{"compound": "tetragonal ScAl7P8", "space_group": "P-4m2, no. 115", "method": "r²SCANh", "ρ [g/cm^3]": 2.37, "decomposition energy ΔEd (compound minus competing phases) [meV atom⁻¹]": 90}
{"compound": "rhombohedral Bi3Mn4InO14", "space_group": "R32, no. 155", "method": "r²SCAN+U", "ρ [g/cm^3]": 7.73, "decomposition energy ΔEd (compound minus competing phases) [meV atom⁻¹]": 38}